Formula  Space group  Case  Functional  Result
Sc<sub>0.25</sub>Al<sub>1.75</sub>O<sub>3</sub>  R-3c  configurationally random alloy  r²SCAN  average Al–O nearest-neighbor distance 1.93 angstrom; average Sc–O nearest-neighbor distance 2.06 angstrom
Hf<sub>0.75</sub>Ti<sub>2.25</sub>Ni<sub>20</sub>B<sub>6</sub>  Fm-3m  configurationally random alloy  r²SCAN  average Hf–Ni nearest-neighbor distance 2.53 angstrom; average Hf–B nearest-neighbor distance 2.80 angstrom; average Ti–Ni nearest-neighbor distance 2.48 angstrom; average Ti–B nearest-neighbor distance 2.80 angstrom
GaTe0.886S0.114  P63/mmc  random alloy  r2SCAN+rVV10  average Ga–Te nearest-neighbor distance 2.66 angstrom; average Ga–S nearest-neighbor distance 2.38 angstrom
CuIn0.5B0.5Se2  I-42d  random alloy  r²SCAN  average In–Se nearest-neighbor distance 2.59 angstrom; average B–Se nearest-neighbor distance 2.13 angstrom
Ge0.233In0.767Te  Fm-3m  random alloy  r2SCAN+rVV10  average Ge–Te nearest-neighbor distance 3.02 angstrom; average In–Te nearest-neighbor distance 3.09 angstrom
MoNbC  P-31m  configurationally random alloy  r²SCAN  average Mo–C nearest-neighbor distance 2.13 angstrom; average Nb–C nearest-neighbor distance 2.17 angstrom
V<sub>0.5</sub>Ti<sub>1.5</sub>GaC  P6<sub>3</sub>/mmc  configurationally random alloy  r²SCAN  average Ti–C nearest-neighbor distance 2.10 angstrom; average V–C nearest-neighbor distance 2.03 angstrom
CoZr<sub>0.267</sub>Al<sub>0.733</sub>  Pm-3m  configurationally random alloy  r²SCAN  average Co–Al nearest-neighbor distance 2.53 angstrom; average Co–Zr nearest-neighbor distance 2.60 angstrom
VGaO3  C2/c  random alloy  r2SCAN+U  average V–O nearest-neighbor distance 2.03 angstrom; average Ga–O nearest-neighbor distance 2.01 angstrom
Ti<sub>0.5</sub>Ru<sub>0.5</sub>O<sub>2</sub>  P4<sub>2</sub>/mnm  configurationally random alloy  r²SCAN  average Ru–O nearest-neighbor distance 1.98 angstrom; average Ti–O nearest-neighbor distance 1.96 angstrom
Zn<sub>0.375</sub>Mg<sub>0.625</sub>SiN<sub>2</sub>  Pna2<sub>1</sub>  configurationally random alloy  r²SCAN  average Mg–N nearest-neighbor distance 2.08 angstrom; average Zn–N nearest-neighbor distance 2.06 angstrom
Re<sub>0.75</sub>Ru<sub>0.25</sub>  P6<sub>3</sub>/mmc  configurationally random alloy  r²SCAN  average first-neighbour Ru–Ru interatomic distance 2.71 angstrom; average Ru–Re nearest-neighbor distance 2.73 angstrom; average first-neighbour Re–Re interatomic distance 2.74 angstrom
Zr<sub>0.5</sub>Ti<sub>0.5</sub>S<sub>3</sub>  P2<sub>1</sub>/m  configurationally random alloy  r2SCAN+rVV10  average Ti–S nearest-neighbor distance 2.53 angstrom; average Zr–S nearest-neighbor distance 2.63 angstrom
Ca<sub>0.1</sub>Ba<sub>0.9</sub>MoO<sub>4</sub>  I4<sub>1</sub>/a  configurationally random alloy  r²SCAN  average Ba–O nearest-neighbor distance 2.76 angstrom; average Ca–O nearest-neighbor distance 2.57 angstrom
SrGdYO<sub>4</sub>  Pnma  configurationally random alloy  r²SCAN  average Gd–O nearest-neighbor distance 2.33 angstrom; average Y–O nearest-neighbor distance 2.29 angstrom